Holes in Zr<sub>3</sub>O<sub>3</sub>N<sub>2</sub> (Cmcm) was studied in r²SCAN+SOC, where its largest ratio of power factor to scattering time at 300 K equals 30 ×10¹⁰ W/(m K² s), its largest ratio of power factor to scattering time at 600 K equals 60 ×10¹⁰ W/(m K² s) and its largest ratio of power factor to scattering time at 900 K equals 72 ×10¹⁰ W/(m K² s).
Within r²SCAN+rVV10 with HSE06 band edges, the rhenium(0001)/ML arsenene contact (remark: this method failed a lab check: a barrier's change between two contacts, against spectra) is found to have a φ<sub>Bn</sub> of 0.697 eV and a φ<sub>Bp</sub> of 1.407 eV.